crystal	symmetry	case	functional	remark	result	experiment
Na4Np3PuS8	R-3m	-	r2SCAN	-	energy above hull 0.0 meV/atom; cohesive energy 4.70 eV/atom; density 5.63 g/cm³; formation energy with spin-orbit coupling -1.896 eV/atom	-
PbI2 on In2Se3-tet	-	-	r2SCAN+rVV10 with HSE06 band edges	this method failed a lab check: barrier for holes	hole barrier from the lower sheet into the upper 1.31 eV	-
Rb2KBi2Cl9	P321	-	r2SCAN+rVV10 shifted to the HSE06 gap	-	refractive index at long wavelengths 1.86; electronic permittivity 3.47; refractive index at 589 nm 1.93; birefringence at long wavelengths 0.002; birefringence at 589 nm 0.005; Abbe number 18	-
YHSe	P-6m2	-	r2SCAN	-	electron Frohlich coupling 0.527; electron polaron binding 27 meV; electron polaron mass 0.30 m_e; hole Frohlich coupling 0.524; hole polaron binding 26 meV; hole polaron mass 0.27 m_e	-
LaOF(100) covered by RbLaO2(10-14), coincidence cell 2	-	-	r2SCAN+rVV10	-	work of separation 1.11 J/m²; shortest distance across 2.37 Å; interface dipole -0.771 eV	-
V2PdAu2	Immm	(013) facet	r2SCAN	-	work function 4.31 eV	-
TiGe2O6	C2/c	-	r2SCAN	-	energy above hull 51 meV/atom; cohesive energy 5.55 eV/atom; density 4.15 g/cm³	-
β-trisilicon tetranitride	-	hole transport	r2SCAN+SOC	-	Seebeck coefficient at 900 K (doping 1e+18 per cm³) 726 μV/K; Seebeck coefficient at 900 K (doping 1e+19 per cm³) 528 μV/K; Seebeck coefficient at 900 K (doping 1e+20 per cm³) 332 μV/K; Seebeck coefficient at 900 K (doping 1e+21 per cm³) 160 μV/K	-
La2Te4SeS	Amm2	-	r2SCAN+rVV10	-	mean on site force constant (La) 98 N/m; mean on site force constant (Te) 81 N/m; mean on site force constant (Se) 91 N/m; mean on site force constant (S) 69 N/m	-
Y6Cu4AgAu	I4/mmm	-	HSE06	-	theoretical band gap 0.00 eV	-
AgCrZrS4	P2/m	-	r2SCAN	-	distance to the next valence band of its spin 0.00 eV	-
α-zirconium(II) iodide	P2_1/m	selenium at the iodine position, 2e site at (0.95, 0.25, 0.65), most favorable growth conditions for the defect	r2SCAN+rVV10 with HSE06 band edges	-	formation energy with Fermi level in mid gap 0.68 eV	-
ScIn3S6	R3	-	r2SCAN+rVV10	-	volume 21.8 Å³/atom	-
CrWO3	P2_1/c	-	r2SCAN+U	-	bulk modulus 176 GPa	-
Ca2Hf3O8	C2/m	-	r2SCAN	-	vibrational free energy (50 K) 63 meV/atom; vibrational free energy (100 K) 61 meV/atom; vibrational free energy (200 K) 52 meV/atom; vibrational free energy (298 K) 35 meV/atom; vibrational free energy (600 K) -54 meV/atom; vibrational free energy (1000 K) -228 meV/atom	-
rock-salt calcium monotelluride	Fm-3m	-	r2SCAN+SOC	-	valence split off energy 0.88 eV; valence spin splitting 0.00 meV; valence spin splitting coefficient α 0.00 eV Å; conduction spin splitting 0.00 meV; conduction spin splitting coefficient α 0.00 eV Å	-
K6TeO6	R-3	-	r2SCAN+SOC	-	valence spin splitting 0.00 meV; valence spin splitting coefficient α 0.00 eV Å; conduction spin splitting 0.00 meV; conduction spin splitting coefficient α 0.00 eV Å	-
Cs2Rb3KH6	C2/m	-	r2SCAN+rVV10	-	nearest neighbours (Rb–H) 2.91 Å; nearest neighbours (K–H) 2.93 Å; nearest neighbours (Cs–H) 3.07 Å	-
aluminium antimonide	F-43m	-	r2SCAN+rVV10	-	elastic constant C33 87.2 GPa; elastic constant C44 41.2 GPa; elastic constant C66 41.2 GPa	C44 = 41.55 GPa (sphalerite, 300 K, ultrasonic wave propagation)
CoAuF5	C2/c	-	r2SCAN+U	-	hole mass (at 5° from c) 5.1 m_e; hole mass (at 5° from the normal to the bc plane) 30 m_e; hole mass (along b) 42 m_e	-
La(BH4)3	Fm-3c	-	r2SCAN	-	field gradient's asymmetry (H) 0.18; quadrupole coupling size (H) 0.120 MHz; highest NQR line (H) 0.095 MHz	-
Be4SeTe3	P-4m2	-	TPSSh	-	theoretical widest gap near the Fermi level 2.538 eV; theoretical gap between filled and empty levels 2.538 eV	-
Tl3CrNp3Se8	R-3m	-	r2SCAN+rVV10	-	theoretical band gap with spin-orbit coupling 0.00 eV	-
monoclinic hafnium dioxide	P2_1/c	carbon at the oxygen position adjacent to tantalum at the hafnium position	HSE06	the host may rearrange around C_O–Ta_Hf(+5); C_O–Ta_Hf(+5) may not be converged	transition level above valence band (+5/+4) 2.19 eV; transition level below conduction band (+5/+4) 3.50 eV	-